Computed values

MgCdSi2As4 (001) (I-4, no. 82), terminated by half a plane of CdSi, with 2 As beneath, from the bulk band edges by HSE06 => conduction band minimum below the vacuum level 3.2 eV